DFT results

tetragonal Ga₂Zr₇N₇(0 0 1) surface (space group P4/nmm, no. 129); r²SCAN; surface energy per unit area: 0.78 J/m2
monoclinic Zn₂Sn₂SbP₃(0 0 1) surface (space group C2, no. 5), outermost layer half a layer of Sb, subsurface Zn; r2SCAN+rVV10; surface energy per unit area: 0.84 J/m2